compound; space group; functional; remark; result
CuAu; Pm-3m; r²SCAN+rVV10; -; volume of the unit cell (Z = 1) 28.55 Å³
IrZr2; I4/mcm; PET-OMAD-S (machine-learned potential); -; volume of the unit cell (Z = 4) 235.8 Å³
WFe3Si2; P4/mmm; SevenNet-0 (machine-learned potential); doubtful: it relaxed to a cell whose proportions differ from the given one's by over 8%; "volume of the unit cell (Z = 1) 69.55 Å³; volume per atom 11.59 Å³"
Si3ZrO8; P-42m; SCAN+rVV10; doubtful: it relaxed to a cell whose proportions differ from the given one's by over 8%; volume of the unit cell (Z = 1) 122.0 Å³
ZnHgCd2S4; R3m; MACE-MPA-0 (machine-learned potential); -; "volume of the unit cell (hexagonal axes) 598.9 Å³; number of formula units Z 3"
AlSc2O; P6_3/mmc; r²SCAN; -; "volume of the unit cell (8 atoms) 125.0 Å³; volume per atom 15.62 Å³"
La2Au6Tl; P-3m1; PBEsol; -; "volume of the unit cell 199.9 Å³; number of formula units Z 1"
Mg2Y2Ag3Au; I4mm; r²SCAN+SOC; -; volume of the unit cell (16 atoms) 333.6 Å³
Au2Ag2La; Immm; r²SCAN+SOC; -; "volume of the unit cell (10 atoms) 215.9 Å³; volume per atom 21.59 Å³"
C2H6N4S; P-1; r²SCAN+rVV10; -; volume of the unit cell (Z = 4) 538.7 Å³
SnGe2Si7; R3m; PBEsol; -; "volume of the unit cell (hexagonal axes) 653.9 Å³; number of formula units Z 3; volume per atom 21.80 Å³"
PbCe2Cl2; P-3m1; r²SCAN+rVV10; -; "volume of the unit cell (5 atoms) 149.9 Å³; volume per atom 29.98 Å³"
TiHf2Si2; P4/mbm; r²SCAN; -; "volume of the unit cell (10 atoms) 171.7 Å³; volume per atom 17.17 Å³"
Sn4GeTe5; R-3m; r²SCAN; -; "volume of the unit cell (hexagonal axes) 933.9 Å³; number of atoms in the cell 30; volume per atom 31.13 Å³"
In4IrRhBa2; Amm2; r²SCAN; -; "volume of the unit cell 420.5 Å³; number of atoms in the cell 16"
magnesium metastannate; P2_1/m; LDA; -; "volume of the unit cell 128.4 Å³; number of formula units Z 2"
BaAu; P63/mmc; optB88-vdW; -; "volume of the unit cell 315.6 Å³; number of atoms in the cell 8; volume per atom 39.45 Å³"
ZnAgMg6; I4/mmm; r²SCAN; -; volume of the unit cell (16 atoms) 322.1 Å³
Ba3LiN; C2/m; r²SCAN; -; volume of the unit cell (Z = 4) 802.6 Å³
Ru5Pt3; P-6m2; PBEsol; -; "volume of the unit cell (Z = 1) 112.0 Å³; volume per atom 14.00 Å³"
LaScSi2H2; Amm2; r²SCAN; -; volume of the unit cell (12 atoms) 185.5 Å³
magnesium aluminate spinel; Fd-3m; PBEsol; -; volume of the unit cell (56 atoms) 533.6 Å³
Cs2LiYI6; Fm-3m; HSE06; -; "volume of the unit cell 1740 Å³; number of formula units Z 4"
rock-salt lead selenide; -; PBEsol; -; "volume of the unit cell (Z = 4) 232.1 Å³; volume per atom 29.01 Å³"
Y3Se2; R-3m; r²SCAN; -; volume of the unit cell (hexagonal axes, 15 atoms) 400.0 Å³
CdZn3Mg4Te8; C2; HSE06; -; "volume of the unit cell 1024 Å³; number of formula units Z 2"
AgCuCl2; R3m; r²SCAN+rVV10; -; volume of the unit cell (hexagonal axes, 12 atoms) 246.8 Å³
Zr2ReNi; Fm-3m; r²SCAN; -; volume of the unit cell (Z = 4) 275.8 Å³
C14H12N2O4; P-1; rVV10; -; "volume of the unit cell 295.8 Å³; number of formula units Z 1"
La2PtAl; Amm2; r²SCAN; -; volume of the unit cell (8 atoms) 217.2 Å³
CsBa6HfRu4O18; R3m; r²SCAN+rVV10; -; "volume of the unit cell (hexagonal axes) 1427 Å³; number of atoms in the cell 90"
NiAs-type niobium monosulfide; -; HSE06; -; volume of the unit cell (4 atoms) 60.99 Å³